{"compound": "La3SbO4Cl4", "space_group": "Pmm2", "method": "r2SCAN", "one-dimensional rms displacement of La atoms at 0 K [Å]": 0.034, "one-dimensional rms displacement of Sb atoms at 0 K [Å]": 0.037, "one-dimensional rms displacement of O atoms at 0 K [Å]": 0.057, "one-dimensional rms displacement of Cl atoms at 0 K [Å]": 0.057}
{"compound": "Na2Ti3Cl8", "space_group": "C2/m", "method": "r2SCAN+U", "one-dimensional rms displacement of Na atoms at 0 K [Å]": 0.077, "one-dimensional rms displacement of Ti atoms at 0 K [Å]": 0.051, "one-dimensional rms displacement of Cl atoms at 0 K [Å]": 0.060}
{"compound": "Na14Mn2O9", "space_group": "P-3", "method": "r2SCAN+U", "one-dimensional rms displacement of Na atoms at 0 K [Å]": 0.063, "one-dimensional rms displacement of Mn atoms at 0 K [Å]": 0.044, "one-dimensional rms displacement of O atoms at 0 K [Å]": 0.061}
{"compound": "Ba2CuO3", "space_group": "Immm", "method": "r2SCAN", "one-dimensional rms displacement of Ba atoms at 0 K [Å]": 0.036, "one-dimensional rms displacement of Cu atoms at 0 K [Å]": 0.040, "one-dimensional rms displacement of O atoms at 0 K [Å]": 0.063}
{"compound": "K2NaRuF6", "space_group": "P21/c", "method": "r2SCAN", "one-dimensional rms displacement of K atoms at 0 K [Å]": 0.067, "one-dimensional rms displacement of Na atoms at 0 K [Å]": 0.059, "one-dimensional rms displacement of Ru atoms at 0 K [Å]": 0.035, "one-dimensional rms displacement of F atoms at 0 K [Å]": 0.073}
{"compound": "Mg6Ni16Si7", "space_group": "Fm-3m", "method": "r2SCAN", "one-dimensional rms displacement of Mg atoms at 0 K [Å]": 0.055, "one-dimensional rms displacement of Ni atoms at 0 K [Å]": 0.040, "one-dimensional rms displacement of Si atoms at 0 K [Å]": 0.046}
{"compound": "LaVO4 (lanthanum vanadate)", "space_group": "P4/nbm", "method": "r2SCAN", "one-dimensional rms displacement of La atoms at 0 K [Å]": 0.033, "one-dimensional rms displacement of V atoms at 0 K [Å]": 0.039, "one-dimensional rms displacement of O atoms at 0 K [Å]": 0.059}
{"compound": "Gd2Si2O7 (gadolinium pyrosilicate)", "space_group": "P21/c", "method": "r2SCAN", "one-dimensional rms displacement of Gd atoms at 0 K [Å]": 0.032, "one-dimensional rms displacement of Si atoms at 0 K [Å]": 0.040, "one-dimensional rms displacement of O atoms at 0 K [Å]": 0.059}
{"compound": "ErBO3", "space_group": "C2/c", "method": "r2SCAN", "one-dimensional rms displacement of Er atoms at 0 K [Å]": 0.029, "one-dimensional rms displacement of B atoms at 0 K [Å]": 0.049, "one-dimensional rms displacement of O atoms at 0 K [Å]": 0.051}
{"compound": "Ag3CrF6", "space_group": "R-3c", "method": "r2SCAN+U", "one-dimensional rms displacement of Ag atoms at 0 K [Å]": 0.052, "one-dimensional rms displacement of Cr atoms at 0 K [Å]": 0.045, "one-dimensional rms displacement of F atoms at 0 K [Å]": 0.075}
{"compound": "RbDyS2", "space_group": "R-3m", "method": "r2SCAN+rVV10", "one-dimensional rms displacement of Rb atoms at 0 K [Å]": 0.050, "one-dimensional rms displacement of Dy atoms at 0 K [Å]": 0.034, "one-dimensional rms displacement of S atoms at 0 K [Å]": 0.051}
{"compound": "Ba6PdS5", "space_group": "C2/m", "method": "r2SCAN+rVV10", "one-dimensional rms displacement of Ba atoms at 0 K [Å]": 0.040, "one-dimensional rms displacement of Pd atoms at 0 K [Å]": 0.050, "one-dimensional rms displacement of S atoms at 0 K [Å]": 0.057}